Calculated properties

Within PBEsol, tetragonal MoWS6 [P4/mmm, tetragonal] is found to have a unit cell volume (8 atoms) of 199.1 Å³.
orthorhombic MgSe [Cmc2_1, orthorhombic] was studied in MACE-MPA-0 (machine-learned potential), where its unit cell volume (8 atoms) equals 216.9 Å³.